Calculated properties

compound; symmetry; theory; cell volume V (Z = 2) [Å³]
WPd3; Pmmn; EAM (force field); 126.4